DFT results

orthorhombic cesium selenide Cs2Se3 [Cmc21] was studied in r²SCAN+rVV10, where its electron effective mass equals 0.52 electron masses.